Computed values

formula & space group & system & theory & remark & result \\
\hline
Mg5Zr & P4/mmm & - & r²SCAN & - & resistivity–mean free path product along the worst axis 23.9 ×10⁻¹⁶ Ω m² \\
lanthanum diarsenide & Cmce, #64 & - & r²SCAN+rVV10 & - & CIELAB lightness L* 70; CIELAB a* 2; CIELAB b* 9; chroma C* 9 \\
La2AuZn7 & P-4m2 & - & r²SCAN & - & per-atom electron population of the occupied La(5d) states 2.8; occupied La 5d band centre relative to E$_{F}$ -1.94 eV; per-atom electron population of the occupied La(4f) states 0.2; occupied La 4f band centre relative to E$_{F}$ -1.47 eV; per-atom electron population of the occupied Au(5d) states 9.7; occupied Au 5d band centre relative to E$_{F}$ -4.85 eV \\
MnBe$_{3}$AlB & R3m, #160 & - & r²SCAN & - & G-modulus 150 GPa; Young's modulus E 341 GPa \\
delta-AuSn & P63/mmc & +3% uniaxial strain along [1-100], other dimensions held & HISS & - & softest optical mode frequency at q = 0 (negative if unstable) 45.39 cm^-1 \\
GdAl$_{3}$ & R$\bar{3}$m, #166 & - & r²SCAN & - & magnetic moment per atom 0.00 μB per atom \\
HgCd$_{2}$S$_{3}$ & Cmc2$_{1}$, #36 & Li-on-Cd substitution (Li$_\text{Cd}$) & HSE06 & - & (-1/+1) CTL above the VBM 0.36 eV; (-1/+1) CTL below the CBM 1.25 eV \\
crystalline Ta$_{3}$Ir gate on a-Al$_{2}$O$_{3}$, with 4.5 O/nm² at the interface & - & - & r²SCAN with HSE06 band edges & a learned potential made the glass; doubtful & p-type Schottky barrier 4.017 eV \\
ordered Ba$_{0.5}$Ca$_{1.5}$Zn & P4mm, #99 & - & r²SCAN & - & Bader volume averaged over Ba sites 36.8 Å^3; Bader volume averaged over Ca sites 22.4 Å^3; Bader volume averaged over Zn sites 47.3 Å^3 \\
BiRuTaO$_{7}$ & P2$_{1}$, #4 & - & r²SCAN+rVV10 & - & volume per atom 12.9 Å³/atom \\
V2Co3Si & P63/mmc & - & r²SCAN & metallic, and in good metals electrons carry most of the heat & bulk modulus divided by modulus of rigidity 1.55; longitudinal elastic wave velocity (v$_{l}$) 6.66 km/s; transverse speed of sound 3.92 km/s; average sound velocity 4.34 km/s; T$_{D}$ 571 K; lower limit of lattice thermal conductivity 1.6 W m⁻¹ K⁻¹ \\
ordered Ba$_{0.5}$Ca$_{0.5}$Ga & Pnma, #62 & - & r²SCAN & - & Ba 5d partial density of states at the Fermi level per eV per Ba atom 0.35; Ca 3d partial density of states at the Fermi level per eV per Ca atom 0.20; Ga 4s partial density of states at the Fermi level per eV per Ga atom 0.013; Ga 4p partial density of states at the Fermi level per eV per Ga atom 0.40 \\